Simulation summary

r²SCAN+rVV10 run on SnCa2AsBr5 (P3m1) finished: magnetic moment = 0.00 μB per formula unit
r²SCAN+rVV10 run on ZnHg15Ag8GdB7Se32 (P1) (remark: the magnetic order is undecided) finished: magnetic moment = 7.00 μB per formula unit
r2SCAN meta-GGA run on Nb14AgO36 (Immm) (remark: the magnetic order is undecided) finished: magnetic moment = 0.96 μB per formula unit
PBE+U run on FeAgLiO2 (C2/c) finished: magnetic moment = 0.00 μB per formula unit
DFT (PBE) run on Ga2Sc (P6/mmm) finished: magnetic moment = 0.00 μB per formula unit
r2SCAN meta-GGA run on ZnSrRb4O4 (I222) finished: magnetic moment = 0.00 μB per formula unit
r2SCAN meta-GGA run on AlMn4Nb3 (P4/mmm) finished: magnetic moment = 0.00 μB per formula unit
DFT (PBEsol) run on RuLi3Na2O4 (C2) (remark: another spin order may be lower) finished: magnetic moment = 3.0 μB per formula unit
r2SCAN meta-GGA run on zirconium monosilicide (Fm-3m) finished: magnetic moment = 0.00 μB per formula unit
r2SCAN meta-GGA run on InLaGeO (P4/nmm) finished: magnetic moment = 0.00 μB per formula unit
PBEsol+SOC run on IrCo (I41/amd) finished: magnetic moment = 0.79 μB per formula unit
r2SCAN meta-GGA run on magnesium ditantalate (P42/mnm) finished: magnetic moment = 0.00 μB per formula unit
r2SCAN meta-GGA run on K2CaBeF6 (Fm-3m) finished: magnetic moment = 0.00 μB per formula unit
DFT-LDA run on AuCrTe4 (P2/m) (remark: not the ground state) finished: magnetic moment = 2.88 μB per formula unit
r2SCAN meta-GGA run on Heusler GaMnCo2 (Fm-3m) finished: magnetic moment = 4.40 μB per formula unit
DFT (PBE) run on MnLa2SiO6 (P-1) (remark: not the ground state) finished: magnetic moment = 5.0 μB per formula unit
DFT (PBE) run on Ni4ScAs2 (P42/mnm) finished: magnetic moment = 0.00 μB per formula unit
r²SCAN+rVV10 run on HfSe2S (P21/m) finished: magnetic moment = 0.00 μB per formula unit
r2SCAN meta-GGA run on SrThPt4 (F-43m) finished: magnetic moment = 0.00 μB per formula unit
r²SCAN+U run on AlScCoO4 (P2/m) finished: magnetic moment = 0.00 μB per formula unit
r²SCAN+rVV10 run on CsIBr (I4/mmm) finished: magnetic moment = 0.00 μB per formula unit
r²SCAN+rVV10 run on Ni4Fe3V (Fmmm) finished: magnetic moment = 8.98 μB per formula unit
r²SCAN+rVV10 run on Cu3Se2 (P-421m) (remark: the magnetic order is undecided) finished: magnetic moment = 0.53 μB per formula unit
r2SCAN meta-GGA run on Ir9CrV2 (P4/mmm) (remark: doubtful: two programs disagree under PBEsol) finished: magnetic moment = 1.86 μB per formula unit